Task: estimate the DFT (PBEsol) result for Sn3Ge3S2Te4 [Pm].
Answer: volume of the unit cell (Z = 1) 320.5 Å³

Q: What does r2SCAN+U give for FePO4 [P-1]?
A: The unit-cell volume is 156.2 Å³, the number of atoms in the cell is 12 and the volume per atom is 13.02 Å³.

Q: What does AM05 give for RbMgSbCl₆ [P312, #149]?
A: The cell volume V (9 atoms) is 291.7 Å³ and the volume per atom is 32.41 Å³.

Task: estimate the r2SCAN meta-GGA result for Ca₂Ta₆C₇ [P-3m1, #164].
Answer: cell volume V (Z = 1) 194.6 Å³

Q: What does r2SCAN meta-GGA give for Pb₅C₂Ge₃ [R3m, #160]?
A: The unit cell volume (hexagonal axes) is 797.0 Å³ and the number of formula units Z is 3.

Task: estimate the r2SCAN meta-GGA result for Cu₂ZrRuO₆ [P1, #1].
Answer: unit cell volume (20 atoms) 222.2 Å³ and volume per atom 11.11 Å³

Task: estimate the r2SCAN+rVV10 result for Mg₂Cd₃SiO₄(PO₄)₂ [I4₁/acd, #142].
Answer: volume of the unit cell (160 atoms) 1707 Å³

Q: What does DFT (PBEsol) give for ZrAuAl₅ [P4/mmm, #123]?
A: The unit-cell volume (Z = 1) is 123.3 Å³.

Q: What does PET-OMat-S (machine-learned potential) give for Hf₆InGaN [F-43m, #216]?
A: The unit cell volume is 687.0 Å³, the number of atoms in the cell is 36 and the volume per atom is 19.08 Å³.

Q: What does PET-OMat-S (machine-learned potential) give for Pb₂SbVO₆ [Pmm2, #25]?
A: The cell volume (10 atoms) is 134.9 Å³.

Task: estimate the MACE-MPA-0+D3(BJ) (machine-learned potential) result for cesium hexabromobismuthate(III) [Fm-3m, #225].
Answer: cell volume V 1887 Å³ and number of atoms in the cell 40

Task: estimate the r2SCAN meta-GGA result for NiBe₄Al [P6₃mc, #186].
Answer: unit cell volume (12 atoms) 108.4 Å³